Calculated properties

Formula	Space group	Theory	Result	measured
BiO6OsSr2	C2/m, No. 12	r2SCAN	calculated smallest valence-to-conduction band separation at the same k-point 1.37 eV; calculated band gap including spin-orbit coupling 0.77 eV	-
CuF6FrGa	Imma, No. 74	HSE06	calculated smallest valence-to-conduction band separation at the same k-point 4.58 eV; calculated band gap including spin-orbit coupling 4.52 eV	-
C9H8N2O	P-1	HSE06	calculated smallest valence-to-conduction band separation at the same k-point 3.33 eV; calculated band gap including spin-orbit coupling 3.33 eV	-
Hf3TiO8	I-42m	HSE06	calculated smallest valence-to-conduction band separation at the same k-point 5.33 eV	-
C3H8BrNPd	P21/c, No. 14	HSE06	calculated smallest valence-to-conduction band separation at the same k-point 4.36 eV; calculated band gap including spin-orbit coupling 4.30 eV	-
Fr2LiCrCl6	P-3m1	HSE06	calculated smallest valence-to-conduction band separation at the same k-point 4.32 eV; calculated band gap including spin-orbit coupling 4.22 eV	-
chalcopyrite-type CuN2P	-	HSE06	calculated smallest valence-to-conduction band separation at the same k-point 3.66 eV; calculated band gap including spin-orbit coupling 3.28 eV	-
InSb-I	-	HSE06+D3	calculated smallest valence-to-conduction band separation at the same k-point 0.61 eV; density 5.88 g/cm^3; energy above the lowest-energy combination of other phases -110 meV per atom	band gap 0.17 eV (ZnS type, 298 K), density 5.78 g/cm³ (cubic)